At the r2SCAN+rVV10 level, the aluminum iridium sulfide AlIrS3 in R3c, #161 shows a total spin moment of 0.00 μB/formula unit. According to PBE0, the lithium chromium molybdenum oxide Li5Cr8Mo3O19 in P1, #1 has a total spin moment of 3.00 μB/formula unit.